1. Ga2GeTe (space group No. 122): r2SCAN r2SCAN-calculated ε_inf 13.82
2. Al2MgSiN4 (space group No. 7): r2SCAN r2SCAN-calculated ε_inf 4.15
3. tricalcium aluminate (Ca3Al2O6) (space group No. 139): r2SCAN r2SCAN-calculated ε_inf 3.38
4. KIn4P4F24Br (space group No. 79): r2SCAN r2SCAN-calculated ε_inf 2.54
5. Ga3CuAs2Te2 (space group No. 115): r2SCAN r2SCAN-calculated ε_inf 12.24